r²SCAN, harmonic gives LaCuO₃ (lanthanum copper oxide) (R3̄c, #167) a r2SCAN phonon entropy Sph(298 K) of 110.5 J/(mol K), a r2SCAN minimum phonon frequency ω_min over cell-doubling modes (< 0 if imaginary) of 66 cm^-1, an ω_max(Γ) (r2SCAN, no LO-TO splitting) of 599 cm^-1, an average phonon frequency ⟨ω⟩ calculated with r2SCAN of 301 cm^-1, a zero-point vibrational energy (ZPVE) from the r2SCAN meta-GGA of 56.0 meV atom⁻¹ and a r2SCAN imaginary soft-mode frequency (most negative value, 0 if none) of 0 cm^-1.
r²SCAN, harmonic predicts that K₂HI₂O₆Cl (Pca2₁, #29) has a r2SCAN phonon entropy Sph(298 K) of 330 J/(mol K), a r2SCAN minimum phonon frequency ω_min over cell-doubling modes (< 0 if imaginary) of 21 cm^-1, an ω_max(Γ) (r2SCAN, no LO-TO splitting) of 3054 cm^-1, an average phonon frequency ⟨ω⟩ calculated with r2SCAN of 388 cm^-1, a zero-point vibrational energy (ZPVE) from the r2SCAN meta-GGA of 72.1 meV atom⁻¹ and a r2SCAN imaginary soft-mode frequency (most negative value, 0 if none) of 0 cm^-1.
r²SCAN+rVV10, harmonic predicts that ZrRhSb (F-43m) has a r2SCAN phonon entropy Sph(298 K) of 96.6 J/(mol K), a r2SCAN minimum phonon frequency ω_min over cell-doubling modes (< 0 if imaginary) of 105 cm^-1, an ω_max(Γ) (r2SCAN, no LO-TO splitting) of 211 cm^-1, an average phonon frequency ⟨ω⟩ calculated with r2SCAN of 168 cm^-1, a zero-point vibrational energy (ZPVE) from the r2SCAN meta-GGA of 31.2 meV atom⁻¹ and a high-to-low edge ratio of the lowest-lying vibrational band gap at the r2SCAN level (1 if no gap opens) of 1.
r²SCAN, harmonic gives AgHg₃SbO₆ (R3̄c, #167) a r2SCAN phonon entropy Sph(298 K) of 340 J/(mol K), a r2SCAN minimum phonon frequency ω_min over cell-doubling modes (< 0 if imaginary) of 20 cm^-1, an ω_max(Γ) (r2SCAN, no LO-TO splitting) of 677 cm^-1, an average phonon frequency ⟨ω⟩ calculated with r2SCAN of 280 cm^-1, a zero-point vibrational energy (ZPVE) from the r2SCAN meta-GGA of 52.0 meV atom⁻¹ and a r2SCAN imaginary soft-mode frequency (most negative value, 0 if none) of 0 cm^-1.
r²SCAN, harmonic gives half-Heusler LuPtSb (F4̄3m, #216) a r2SCAN phonon entropy Sph(298 K) of 121.5 J/(mol K), a r2SCAN minimum phonon frequency ω_min over cell-doubling modes (< 0 if imaginary) of 65 cm^-1, an ω_max(Γ) (r2SCAN, no LO-TO splitting) of 147 cm^-1, an average phonon frequency ⟨ω⟩ calculated with r2SCAN of 119 cm^-1, a zero-point vibrational energy (ZPVE) from the r2SCAN meta-GGA of 22.1 meV atom⁻¹ and a r2SCAN imaginary soft-mode frequency (most negative value, 0 if none) of 0 cm^-1.
r²SCAN, harmonic predicts that ErCuSb₂ (erbium copper antimonide) (P4/nmm, #129) has a r2SCAN phonon entropy Sph(298 K) of 174.0 J/(mol K), a r2SCAN minimum phonon frequency ω_min over cell-doubling modes (< 0 if imaginary) of 11 cm^-1, an ω_max(Γ) (r2SCAN, no LO-TO splitting) of 168 cm^-1, an average phonon frequency ⟨ω⟩ calculated with r2SCAN of 109 cm^-1, a zero-point vibrational energy (ZPVE) from the r2SCAN meta-GGA of 20.3 meV atom⁻¹ and a r2SCAN imaginary soft-mode frequency (most negative value, 0 if none) of 0 cm^-1.
r²SCAN+rVV10, harmonic predicts that KLuTe2 (R-3m) has a r2SCAN phonon entropy Sph(298 K) of 179.2 J/(mol K), a r2SCAN minimum phonon frequency ω_min over cell-doubling modes (< 0 if imaginary) of 29 cm^-1, an ω_max(Γ) (r2SCAN, no LO-TO splitting) of 150 cm^-1, an average phonon frequency ⟨ω⟩ calculated with r2SCAN of 102 cm^-1, a zero-point vibrational energy (ZPVE) from the r2SCAN meta-GGA of 18.9 meV atom⁻¹ and a high-to-low edge ratio of the lowest-lying vibrational band gap at the r2SCAN level (1 if no gap opens) of 1.
r²SCAN, harmonic gives CaNiH3 (Pm-3m) a r2SCAN phonon entropy Sph(298 K) of 64.5 J/(mol K), a r2SCAN minimum phonon frequency ω_min over cell-doubling modes (< 0 if imaginary) of 136 cm^-1, an ω_max(Γ) (r2SCAN, no LO-TO splitting) of 1179 cm^-1, an average phonon frequency ⟨ω⟩ calculated with r2SCAN of 649 cm^-1, a zero-point vibrational energy (ZPVE) from the r2SCAN meta-GGA of 120.7 meV atom⁻¹ and a r2SCAN imaginary soft-mode frequency (most negative value, 0 if none) of 0 cm^-1.
r²SCAN+rVV10, harmonic predicts that half-Heusler ThRhSb has a r2SCAN phonon entropy Sph(298 K) of 123.9 J/(mol K), a r2SCAN minimum phonon frequency ω_min over cell-doubling modes (< 0 if imaginary) of 73 cm^-1, an ω_max(Γ) (r2SCAN, no LO-TO splitting) of 152 cm^-1, an average phonon frequency ⟨ω⟩ calculated with r2SCAN of 115 cm^-1, a zero-point vibrational energy (ZPVE) from the r2SCAN meta-GGA of 21.4 meV atom⁻¹ and a high-to-low edge ratio of the lowest-lying vibrational band gap at the r2SCAN level (1 if no gap opens) of 1.
r²SCAN, harmonic gives ReGaGe (rhenium gallium germanide) (I4mm, #107) a r2SCAN phonon entropy Sph(298 K) of 92.1 J/(mol K), a r2SCAN minimum phonon frequency ω_min over cell-doubling modes (< 0 if imaginary) of 119 cm^-1, an ω_max(Γ) (r2SCAN, no LO-TO splitting) of 283 cm^-1, an average phonon frequency ⟨ω⟩ calculated with r2SCAN of 178 cm^-1, a zero-point vibrational energy (ZPVE) from the r2SCAN meta-GGA of 33.2 meV atom⁻¹ and a r2SCAN imaginary soft-mode frequency (most negative value, 0 if none) of 0 cm^-1.
r²SCAN+rVV10, harmonic gives BaCdSbH (P4/nmm, #129) a r2SCAN phonon entropy Sph(298 K) of 146.8 J/(mol K), a r2SCAN minimum phonon frequency ω_min over cell-doubling modes (< 0 if imaginary) of 31 cm^-1, an ω_max(Γ) (r2SCAN, no LO-TO splitting) of 766 cm^-1, an average phonon frequency ⟨ω⟩ calculated with r2SCAN of 257 cm^-1, a zero-point vibrational energy (ZPVE) from the r2SCAN meta-GGA of 47.8 meV atom⁻¹ and a high-to-low edge ratio of the lowest-lying vibrational band gap at the r2SCAN level (1 if no gap opens) of 4.21.
harmonic phonons (r²SCAN, with PBEsol's Born charges) predicts that CuNbO₃F (P1̄, #2) has a r2SCAN phonon entropy Sph(298 K) of 122.4 J/(mol K), a r2SCAN minimum phonon frequency ω_min over cell-doubling modes (< 0 if imaginary) of 35 cm^-1, an ω_max(Γ) (r2SCAN, no LO-TO splitting) of 940 cm^-1, an average phonon frequency ⟨ω⟩ calculated with r2SCAN of 352 cm^-1, a zero-point vibrational energy (ZPVE) from the r2SCAN meta-GGA of 65.6 meV atom⁻¹ and a r2SCAN imaginary soft-mode frequency (most negative value, 0 if none) of 0 cm^-1.
r²SCAN, harmonic predicts that Th₂SnH₄ (thorium tin hydride) (I4/mcm, #140) has a r2SCAN phonon entropy Sph(298 K) of 150.5 J/(mol K), a r2SCAN minimum phonon frequency ω_min over cell-doubling modes (< 0 if imaginary) of 44 cm^-1, an ω_max(Γ) (r2SCAN, no LO-TO splitting) of 1239 cm^-1, an average phonon frequency ⟨ω⟩ calculated with r2SCAN of 525 cm^-1, a zero-point vibrational energy (ZPVE) from the r2SCAN meta-GGA of 97.6 meV atom⁻¹ and a r2SCAN imaginary soft-mode frequency (most negative value, 0 if none) of 0 cm^-1.